[r²SCAN] KSr2OsO5 in Immm: density-of-states mass of conduction electrons = 6.6 m0, CB effective density of states at room temperature = 4.3e+20 cm^-3, separation between the lowest conduction band and the next one of the same spin = 0.03 eV, effective hole mass = 13 m0, mh* (DOS) = 8.1 m0, effective valence band density of states (300 K) = 5.8e+20 cm^-3
[r²SCAN] Sr2InVO6 in Fm-3m: density-of-states mass of conduction electrons = 5.9 m0, CB effective density of states at room temperature = 3.6e+20 cm^-3, ΔE to next CB = 0.30 eV, effective hole mass = 2.0 m0, mh* (DOS) = 5.6 m0, effective valence band density of states (300 K) = 3.3e+20 cm^-3
[r2SCAN+U] MoSb4O12 in #139: density-of-states mass of conduction electrons = 0.47 m0, CB effective density of states at room temperature = 8e+18 cm^-3, separation between the lowest conduction band and the next one of the same spin = 0.83 eV, effective hole mass = 4.3 m0, mh* (DOS) = 8.2 m0, effective valence band density of states (300 K) = 5.9e+20 cm^-3
[r2SCAN+U] LiGdUF8 in #82: density-of-states mass of conduction electrons = 32 m0, CB effective density of states at room temperature = 4.6e+21 cm^-3, separation between the lowest conduction band and the next one of the same spin = 0.30 eV, energy separation to the opposite-spin conduction band minimum = 1.08 eV, mh* (DOS) = 26 m0, effective valence band density of states (300 K) = 3.4e+21 cm^-3
[r2SCAN+U] MoSbO5 in #14: density-of-states mass of conduction electrons = 4.5 m0, CB effective density of states at room temperature = 2.4e+20 cm^-3, separation between the lowest conduction band and the next one of the same spin = 0.01 eV, effective hole mass = 14 m0, mh* (DOS) = 9.1 m0, effective valence band density of states (300 K) = 6.8e+20 cm^-3
[r2SCAN+U] Mn2Fe(PO4)3 in C2/c: density-of-states mass of conduction electrons = 3.2 m0, CB effective density of states at room temperature = 1.4e+20 cm^-3, separation between the lowest conduction band and the next one of the same spin = 0.00 eV, energy separation to the opposite-spin conduction band minimum = 2.45 eV, effective hole mass = 2.5 m0, mh* (DOS) = 1.8 m0
[r²SCAN] LiAsO3 in #15: density-of-states mass of conduction electrons = 0.56 m0, CB effective density of states at room temperature = 1.1e+19 cm^-3, ΔE to next CB = 1.02 eV, effective hole mass = 7.0 m0, mh* (DOS) = 8.9 m0, effective valence band density of states (300 K) = 6.7e+20 cm^-3
[r2SCAN+rVV10] CaGeTe2 in #123: density-of-states mass of conduction electrons = 0.35 m0, CB effective density of states at room temperature = 5.2e+18 cm^-3, ΔE to next CB = 0.01 eV, effective hole mass = 0.12 m0, mh* (DOS) = 0.23 m0, effective valence band density of states (300 K) = 2.7e+18 cm^-3
[r2SCAN+U] SrZnCoF6 in #163: density-of-states mass of conduction electrons = 6.7 m0, CB effective density of states at room temperature = 4.4e+20 cm^-3, separation between the lowest conduction band and the next one of the same spin = 0.00 eV, energy separation to the opposite-spin conduction band minimum = 0.19 eV, mh* (DOS) = 27 m0, effective valence band density of states (300 K) = 3.5e+21 cm^-3
[r2SCAN+rVV10] C18H24CuN6O6 in P-1: density-of-states mass of conduction electrons = 8.7 m0, CB effective density of states at room temperature = 6.4e+20 cm^-3, separation between the lowest conduction band and the next one of the same spin = 1.60 eV, energy separation to the opposite-spin conduction band minimum = 1.65 eV, effective hole mass = 26 m0, mh* (DOS) = 8.9 m0
[r2SCAN+rVV10] C12H22N10O8 in #2: density-of-states mass of conduction electrons = 7.4 m0, CB effective density of states at room temperature = 5.1e+20 cm^-3, ΔE to next CB = 1.89 eV, effective hole mass = 19 m0, mh* (DOS) = 9.9 m0, effective valence band density of states (300 K) = 7.8e+20 cm^-3
[r2SCAN+rVV10] C16H12BrNO3 in P-1: density-of-states mass of conduction electrons = 9.4 m0, CB effective density of states at room temperature = 7.3e+20 cm^-3, ΔE to next CB = 0.04 eV, effective hole mass = 24 m0, mh* (DOS) = 11 m0, effective valence band density of states (300 K) = 9.1e+20 cm^-3
[r²SCAN] orthorhombic NaClO4 in Cmcm: density-of-states mass of conduction electrons = 0.61 m0, CB effective density of states at room temperature = 1.2e+19 cm^-3, ΔE to next CB = 1.55 eV, effective hole mass = 5.6 m0, mh* (DOS) = 12 m0, effective valence band density of states (300 K) = 1e+21 cm^-3
[r2SCAN+rVV10] Ca11InSb9 in #45: density-of-states mass of conduction electrons = 3.7 m0, CB effective density of states at room temperature = 1.8e+20 cm^-3, ΔE to next CB = 0.00 eV, effective hole mass = 0.47 m0, mh* (DOS) = 1.1 m0, effective valence band density of states (300 K) = 2.9e+19 cm^-3
[r2SCAN+rVV10] BiInSe2 in R3m: density-of-states mass of conduction electrons = 0.62 m0, CB effective density of states at room temperature = 1.2e+19 cm^-3, ΔE to next CB = 1.04 eV, effective hole mass = 0.26 m0, mh* (DOS) = 0.55 m0, effective valence band density of states (300 K) = 1e+19 cm^-3
[r²SCAN] RbSbO(OH)4 in P-1: density-of-states mass of conduction electrons = 0.49 m0, CB effective density of states at room temperature = 8.6e+18 cm^-3, ΔE to next CB = 2.20 eV, effective hole mass = 21 m0, mh* (DOS) = 22 m0, effective valence band density of states (300 K) = 2.5e+21 cm^-3
[r²SCAN] YBiF6 in #225: density-of-states mass of conduction electrons = 2.8 m0, CB effective density of states at room temperature = 1.2e+20 cm^-3, ΔE to next CB = 0.42 eV, effective hole mass = 0.91 m0, mh* (DOS) = 2.2 m0, effective valence band density of states (300 K) = 8e+19 cm^-3
[r2SCAN+rVV10] C7H8CuN4S2 in P-1: density-of-states mass of conduction electrons = 10 m0, CB effective density of states at room temperature = 8e+20 cm^-3, separation between the lowest conduction band and the next one of the same spin = 0.01 eV, effective hole mass = 37 m0, mh* (DOS) = 13 m0, effective valence band density of states (300 K) = 1.2e+21 cm^-3
[r2SCAN+rVV10] C16H24N2NiO10S2 in P-1: density-of-states mass of conduction electrons = 11 m0, CB effective density of states at room temperature = 9.1e+20 cm^-3, separation between the lowest conduction band and the next one of the same spin = 0.06 eV, energy separation to the opposite-spin conduction band minimum = 0.00 eV, effective hole mass = 5.5 m0, mh* (DOS) = 5.9 m0
[r²SCAN] SrPdF6 in #166: density-of-states mass of conduction electrons = 15 m0, CB effective density of states at room temperature = 1.4e+21 cm^-3, ΔE to next CB = 0.00 eV, effective hole mass = 5.3 m0, mh* (DOS) = 12 m0, effective valence band density of states (300 K) = 1e+21 cm^-3
[r2SCAN+rVV10] C8H8N2 in #19: density-of-states mass of conduction electrons = 2.2 m0, CB effective density of states at room temperature = 8.4e+19 cm^-3, ΔE to next CB = 0.00 eV, effective hole mass = 7.0 m0, mh* (DOS) = 6.6 m0, effective valence band density of states (300 K) = 4.2e+20 cm^-3
[r2SCAN+rVV10] CuInSnSe4 in #82: density-of-states mass of conduction electrons = 0.12 m0, CB effective density of states at room temperature = 1e+18 cm^-3, ΔE to next CB = 1.31 eV, effective hole mass = 0.76 m0, mh* (DOS) = 1.8 m0, effective valence band density of states (300 K) = 6e+19 cm^-3
[r2SCAN+rVV10] SrAgBiSe3 in #11: density-of-states mass of conduction electrons = 0.70 m0, CB effective density of states at room temperature = 1.5e+19 cm^-3, ΔE to next CB = 0.53 eV, effective hole mass = 1.1 m0, mh* (DOS) = 3.1 m0, effective valence band density of states (300 K) = 1.4e+20 cm^-3
[r2SCAN+rVV10] YI2 in #160: density-of-states mass of conduction electrons = 7.9 m0, CB effective density of states at room temperature = 5.6e+20 cm^-3, separation between the lowest conduction band and the next one of the same spin = 0.04 eV, effective hole mass = 2.9 m0, mh* (DOS) = 3.5 m0, effective valence band density of states (300 K) = 1.7e+20 cm^-3